Calculated properties

1. TlSb(SO4)2 (space group P-3), 121Sb Mössbauer spectrum: r²SCAN isomeric shift of Sb referred to InSb -13.07 mm/s, Mössbauer quadrupole coupling of antimony 0.60 mm/s, electric field gradient V<sub>zz</sub> at Sb -1.36 ×10²¹ V/m², Sb-site field-gradient asymmetry parameter 0.00
2. KCo(HCO<sub>2</sub>)<sub>3</sub> (space group No. 15): r2SCAN+U energy above the convex hull 117 meV atom⁻¹, calculated density 2.36 g/cm³